{"formula": "LiNbOsSn", "sg": "F-43m", "xc": "HSE03", "theoretical bandgap [eV]": 0.79}
{"formula": "Sc6CoTe2", "sg": "P-62m", "xc": "r²SCAN", "theoretical bandgap [eV]": 0.00}
{"formula": "Bi3S3O2", "sg": "I4/mmm", "case": "(001) plane strained biaxially by +1.6%", "xc": "DSH", "theoretical bandgap [eV]": 0.79}
{"formula": "RaMgF4", "sg": "Cmc21", "xc": "r²SCAN", "theoretical bandgap [eV]": 7.63}
{"formula": "SrZn2AsP", "sg": "P21/c", "xc": "r²SCAN", "theoretical bandgap [eV]": 0.99}
{"formula": "SrMnNpO5", "sg": "P-1", "xc": "HSE", "theoretical bandgap [eV]": 2.19}
{"formula": "2H-AuAlO2", "sg": "P63/mmc", "xc": "vdW-DF2", "theoretical bandgap [eV]": 0.52}
{"formula": "ordered Zn0.5Hg0.5Se", "sg": "P3m1", "case": "at the lattice parameters of CdHgSe2", "xc": "MN12-SX", "theoretical bandgap [eV]": 0.36}
{"formula": "Ca5Sb4", "sg": "Cmce", "xc": "HSE", "theoretical bandgap [eV]": 0.28}
{"formula": "TbS2 (terbium disulfide)", "sg": "P21/c", "xc": "HSE", "remark": "4f levels left out", "theoretical bandgap [eV]": 1.05}
{"formula": "RbAg2F7", "sg": "C2/c", "xc": "HSE", "theoretical bandgap [eV]": 2.97}
{"formula": "Sr14Nb6O29", "sg": "P1", "xc": "HSE", "theoretical bandgap [eV]": 4.81}